Simulation summary

Within DD-RSH-CAM, H at an interstitial site in tetragonal CdHgTe$_{2}$ [P-4m2] is found to have a transition level above valence band (+1/0) of 0.96 eV and a transition level below conduction band (+1/0) of 0.00 eV. Within r²SCAN with HSE06 band edges, La at the Sr position in rhombohedral SrBaO$_{2}$ [R-3m] is found to have a transition level above valence band (+1/0) of 3.99 eV and a transition level below conduction band (+1/0) of 0.01 eV. An Ag-on-Sn antisite defect in orthorhombic SnAg$_{2}$TeS$_{2}$ [Imm2] was studied in r²SCAN+rVV10 with HSE06 band edges (remark: further charges may be stable), where its transition level above valence band (-1/-2) equals 0.78 eV and its transition level below conduction band (-1/-2) equals 0.16 eV. Within r²SCAN with HSE06 band edges, a F-on-O antisite defect in hexagonal V$_{3}$Ba$_{5}$O$_{12}$F [P6$_{3}$/m] (lattice site 12i, frac. coords [0.09, 0.35, 0.58]) (remark: further charges may be stable) is found to have a transition level above valence band (+1/0) of 3.84 eV and a transition level below conduction band (+1/0) of 1.85 eV.